DFT results

Q: What does HISS give for tetragonal Hg1 K2 Se4 Si1 (space group No. 121)?
A: The wavenumber of the lowest-lying optical phonon at the Brillouin zone centre (negative if imaginary) is 38.23 cm^-1.

Q: What does DFT (PBEsol) give for trigonal Al2 Au2 Mg1 Sr1 (space group No. 164)?
A: The wavenumber of the lowest-lying optical phonon at the Brillouin zone centre (negative if imaginary) is 61.68 cm^-1.

Q: What does BEEF-vdW give for monoclinic Bi1 Sb1 Se1 Te2 (space group No. 10)?
A: The wavenumber of the lowest-lying optical phonon at the Brillouin zone centre (negative if imaginary) is 36.48 cm^-1.

Task: estimate the DFT (PBEsol) result for MoMgZn2 (space group P4/mmm).
Answer: wavenumber of the lowest-lying optical phonon at the Brillouin zone centre (negative if imaginary) 108.2 cm^-1